DFT results

* CaGdNi2P2 in P63/mmc, 155Gd Mössbauer spectrum: DFT (r2SCAN) isomer shift δ at the Gd site referred to a source embedded in SmPd3 0.49 mm/s, Mössbauer quadrupole coupling of gadolinium -2.39 mm/s, zz component of the Gd electric-field-gradient tensor in its principal axis system -5.43 ×10²¹ V/m², EFG asymmetry parameter η at the Gd site 0.00